Computed values

## Sr2Pd4Bi3Sb (space group P-4m2)
r2SCAN+rVV10 results
energy above the hull (EAH): 21 meV atom⁻¹
cohesive energy: 3.88 eV per atom
density of states at the Fermi energy: 0.43 per eV per atom
bare Sommerfeld coefficient: 10.2 mJ/(mol K²)
density ρ: 9.08 g/cm3
formation energy with SOC: -0.632 eV per atom

## Ca1 Ga1 O6 Te1 (space group P$\bar{3}$1c)
r2SCAN results
energy above the hull (EAH): 129 meV atom⁻¹
cohesive energy: 4.46 eV per atom
density of states at the Fermi energy: 0.67 per eV per atom
bare Sommerfeld coefficient: 14.13 mJ/(mol K²)
density ρ: 4.83 g/cm3
formation energy with SOC: -1.760 eV per atom

## Mo1 Se1 Te3 Ti1 (space group P3m1)
PBEsol+DMFT results
Sommerfeld coefficient γ: 5.226 mJ/(mol K²)

## CaCo3B2 (space group P6/mmm)
r2SCAN results
energy above the hull (EAH): 75 meV atom⁻¹
cohesive energy: 4.99 eV per atom
density of states at the Fermi energy: 0.27 per eV per atom
bare Sommerfeld coefficient: 3.78 mJ/(mol K²)
density ρ: 6.25 g/cm3